When C10H22O2 (P2_1/c, no. 14) is calculated with r2SCAN+rVV10 shifted to the HSE06 gap, the refractive index at 589 nm (at 39° from a) is 1.59, the refractive index at 589 nm (at 43° from c) is 1.60 and the refractive index at 589 nm (along b) is 1.60.

We ran r2SCAN+rVV10 on Rb2KAlAs2 (Ibam, no. 72) and found that its formation energy is -0.67 eV per atom.

We ran r2SCAN+rVV10 on SrCdIn2Cl6 (P4mm, no. 99) and found that its mean Bader basin volume (Sr) is 18.4 Å³, its mean Bader basin volume (Cd) is 16.6 Å³, its mean Bader basin volume (In) is 37.2 Å³ and its mean Bader basin volume (Cl) is 33.5 Å³.

We ran r²SCAN on a neutral Sb vacancy in NiAs-type PtSb (P63/mmc) (Sb-rich) and found that its formation energy is 1.51 eV.

In experiments on Zr3N4 (phase not stated), the refractive index is 3.2. When o-zirconium(IV) nitride is calculated with r2SCAN shifted to the HSE06 gap, the refractive index at long wavelengths is 2.97, the electronic permittivity is 8.82, the refractive index at 589 nm is 3.31, the birefringence at long wavelengths is 0.148, the birefringence at 589 nm is 0.265 and the onset of direct absorption at 1 per μm is 2.18 eV.

When Sc vacancy in CuScSb2S5 (Cmc21) (in the growth that favours it most) is calculated with r2SCAN+rVV10 with HSE06 band edges (remark: further charges may be stable), the formation energy with Fermi level in mid gap is 1.34 eV.

We ran r2SCAN+rVV10 on La4GeBiTe2 (P2/m, no. 10) and found that its colour CIELAB (L*) is 64, its colour CIELAB (a*) is -2, its colour CIELAB (b*) is -1 and its colour CIELAB (C*) is 2.

We ran r2SCAN shifted to the HSE06 gap on yaroshevskite (Cu9V4O18Cl2) and found that its refractive index at long wavelengths is 2.15, its electronic permittivity is 4.61, its refractive index at 589 nm is 2.26, its birefringence at long wavelengths is 0.180, its birefringence at 589 nm is 0.222 and its onset of direct absorption at 1 per μm is 2.74 eV.

When strontium monosilicide (SrSi) (Immm, no. 71) is calculated with r2SCAN+rVV10 (remark: the magnetic order is undecided), the largest atomic moment is 0.09 μB, the magnetisation is 0.02 T and the size of the spin polarisation at Fermi level is 9 %.

We ran r²SCAN on BaRuF6 (P-1, no. 2) and found that its hole mass (at 14° from the normal to the ab plane) is 15 m_e and its hole mass (at 4° from b) is 28 m_e.

We ran r²SCAN on La3Ni4Si4 (Immm, no. 71) and found that its bulk modulus is 109 GPa.

We ran MACE-MPA-0 (machine-learned potential) on K3TaSeTe3 (R3m, no. 160) (+2.4% strain applied along the [1-100] axis) and found that its lowest optical phonon at the zone centre (negative if imaginary) is 42.82 cm⁻¹.

When holes in Sr2MgSbAs (Cmc2_1, no. 36) is calculated with HSE06 + SOC, the Seebeck coefficient at 900 K (doping 1e+18 per cm³) is 633 μV/K, the Seebeck coefficient at 900 K (doping 1e+19 per cm³) is 437 μV/K, the Seebeck coefficient at 900 K (doping 1e+20 per cm³) is 246 μV/K and the Seebeck coefficient at 900 K (doping 1e+21 per cm³) is 92 μV/K.

When GdSeS (P2_1/c, no. 14) is calculated with r²SCAN, the net magnetic moment is 0.00 μB per atom.

We ran r2SCAN+rVV10 on Cs2MgGeTe4 (C2, no. 5) and found that its density is 4.45 g/cm³, its energy above competing phases is 8 meV/atom and its cohesive energy is 3.06 eV/atom.

When LaMg4Ga3 (P4/mmm, no. 123) is calculated with r²SCAN, the elastic constant (C11) is 99.8 GPa, the elastic constant (C12) is 32.7 GPa, the elastic constant (C13) is 30.1 GPa, the elastic constant (C33) is 103 GPa, the elastic constant (C44) is 43.5 GPa and the elastic constant (C66) is 39.6 GPa.

When ScHfIn2 (P4/mmm) is calculated with r²SCAN, the interband ε2 (0.5 eV) is 38, the interband ε2 (0.75 eV) is 33, the interband ε2 (1 eV) is 17, the interband ε2 (1.25 eV) is 15, the interband ε2 (1.5 eV) is 15 and the interband ε2 (2 eV) is 16.

We ran r2SCAN+rVV10 on GeSbSe (Pnna) (at 300 K) and found that its frequency below which heat is carried in 100 nm grains (50%) is 33 cm-1 and its frequency below which heat is carried in 100 nm grains (90%) is 97 cm-1.

When the (331) facet of calcium pyrotantalate (Ca2Ta2O7) (Fd-3m, no. 227) is calculated with r²SCAN (remark: may be polar), the surface energy is 1.58 J/m².

When SrLa2Si2S2 (R-3m, no. 166) is calculated with PBEsol, the shear modulus is 40 GPa and the Young's modulus is 101 GPa.

We ran r²SCAN on CaYNi2In4 (Amm2) and found that its mean Bader charge (Ca) is 1.35 e, its mean Bader charge (Y) is 1.62 e, its mean Bader charge (Ni) is -0.85 e and its mean Bader charge (In) is -0.32 e.

When Ta4Nb (I4/m) is calculated with r²SCAN, the wavelength (dip in reflectance) is 560 nm and the reflectance (dip in reflectance) is 38 %.

We ran r²SCAN on CaIr3P2 (C2/m, no. 12) and found that its permittivity at 633 nm (ε1) is 7.9 and its permittivity at 633 nm (ε2) is 19.

We ran r2SCAN+U on Y2MgVO6 (P21/c) and found that its distance to the next valence band of its spin is 0.00 eV.